First-principles data

Q: What does r2SCAN meta-GGA give for Li4AlOsO6 in C2?
A: The distance to the next valence band of its spin is 0.13 eV.